DFT results

According to r²SCAN, F2Na3Sb (P-3m1, trigonal) (wavelength: 633, thickness: 10) has a b* value of -6, a CIELAB chroma of 17, a fraction of incident solar radiation absorbed by a flat surface of 45 %, a visible light transmittance of a 10 nm thick film of 57 % and a width of the spectral range with hyperbolic behavior of 1.57 eV.